Calculated properties

ZnAl₂Si (space group P4/mmm, no. 123) by r2SCAN+rVV10 => shear modulus 24 GPa, E 67 GPa
Ca₃IrN₃ (space group Cmcm, no. 63) by DFT (r2SCAN) => shear modulus 57 GPa, E 143 GPa
ZnHfN2 (space group I-42d) by DFT (r2SCAN) => shear modulus 52.7 GPa, E 142 GPa, Poisson ratio (ν) 0.35, D_calc 8.40 g/cm³, K 153 GPa, universal elastic anisotropy index 0.96
BaRuGa₃ (space group Pm3̄m, no. 221) by DFT (r2SCAN) => shear modulus 47.2 GPa, E 119 GPa, Poisson ratio (ν) 0.26, D_calc 6.58 g/cm³, K 82.0 GPa, universal elastic anisotropy index 1.9
Ni₃Pt₂Sn₄ (space group P3m1, no. 156) by DFT (r2SCAN) => shear modulus 56.3 GPa, E 149 GPa, Poisson ratio (ν) 0.32, D_calc 11 g/cm³, K 140 GPa, universal elastic anisotropy index 0.35
LaIrAs (space group I4₁md, no. 109) by DFT (r2SCAN) => shear modulus 36 GPa, E 98 GPa
SrPtSn₃ (space group I4mm, no. 107) by DFT (r2SCAN) => shear modulus 22.3 GPa, E 60.5 GPa, Poisson ratio (ν) 0.36, D_calc 8.07 g/cm³, K 70.2 GPa, universal elastic anisotropy index 0.04
Ca₂PbHfO₆ (space group P2₁/m, no. 11) by DFT-PBEsol => shear modulus 74 GPa, E 190 GPa
HfZr₆In (space group P4/mmm, no. 123) by DFT (r2SCAN) => shear modulus 42.1 GPa, E 110 GPa, Poisson ratio (ν) 0.31, D_calc 7.64 g/cm³, K 96.0 GPa, universal elastic anisotropy index 1.5
Fe₂Ir₃Zn (space group P4/mmm, no. 123) by DFT (r2SCAN) => shear modulus 105 GPa, E 275 GPa, Poisson ratio (ν) 0.31, D_calc 15.4 g/cm³, K 244 GPa, universal elastic anisotropy index 0.87
Sr₃YAl₈ (space group R3m, no. 160) by DFT (r2SCAN) => shear modulus 44.7 GPa, E 107 GPa, Poisson ratio (ν) 0.20, D_calc 3.49 g/cm³, K 58.8 GPa, universal elastic anisotropy index 0.01
LaNiGa (space group P2₁/c, no. 14) by DFT (r2SCAN) => shear modulus 24.7 GPa, E 65.8 GPa, Poisson ratio (ν) 0.33, D_calc 7.13 g/cm³, K 64.7 GPa, universal elastic anisotropy index 1.6
CsBrO3 (space group R3m) by DFT (r2SCAN) => shear modulus 11.5 GPa, E 29.0 GPa, Poisson ratio (ν) 0.25, D_calc 4.30 g/cm³, K 19.4 GPa, universal elastic anisotropy index 0.44
Sn3WO6 (space group R-3m) by DFT (r2SCAN) => shear modulus 12 GPa, E 30 GPa
C₁₂H₁₁CuIN₃O (space group P1̄, no. 2) by r2SCAN+rVV10 => shear modulus 4.6 GPa, E 12.4 GPa, Poisson ratio (ν) 0.33, D_calc 2.17 g/cm³, K 10.0 GPa, universal elastic anisotropy index 3.7
Y₃SnTe₂ (space group C2/c, no. 15) by r2SCAN+rVV10 => shear modulus 38 GPa, E 94 GPa
Sc₂Ru₁₂P₇ (space group P6̄, no. 174) by DFT (r2SCAN) => shear modulus 103 GPa, E 272 GPa, Poisson ratio (ν) 0.31, D_calc 8.68 g/cm³, K 242 GPa, universal elastic anisotropy index 0.38
ThTe (space group Pm-3m) by r2SCAN+rVV10 => shear modulus 57 GPa, E 142 GPa
Ba₂AgZn₃Ga₄ (space group P4̄m2, no. 115) by DFT (r2SCAN) => shear modulus 28.2 GPa, E 71.9 GPa, Poisson ratio (ν) 0.27, D_calc 6.37 g/cm³, K 52.6 GPa, universal elastic anisotropy index 0.57
SrSc₄O₆ (space group Cmcm, no. 63) by DFT (r2SCAN) => shear modulus 86.3 GPa, E 219 GPa, Poisson ratio (ν) 0.27, D_calc 4.55 g/cm³, K 159 GPa, universal elastic anisotropy index 0.19
Sr₂RhPdAl₄ (space group Amm2, no. 38) by DFT (r2SCAN) => shear modulus 36.1 GPa, E 89.7 GPa, Poisson ratio (ν) 0.24, D_calc 4.58 g/cm³, K 55.1 GPa, universal elastic anisotropy index 0.71
Cu2VO4 (space group I41/amd) by r2SCAN+U => shear modulus 35 GPa, E 93 GPa
YMg₂Au₂Ga₂ (space group R3̄m, no. 166) by DFT (r2SCAN) => shear modulus 35.7 GPa, E 93.1 GPa, Poisson ratio (ν) 0.31, D_calc 7.99 g/cm³, K 72.6 GPa, universal elastic anisotropy index 1.1
LaY₂P₃ (space group P3̄m1, no. 164) by DFT (r2SCAN) => shear modulus 56.9 GPa, E 139 GPa, Poisson ratio (ν) 0.23, D_calc 4.62 g/cm³, K 84.5 GPa, universal elastic anisotropy index 0.42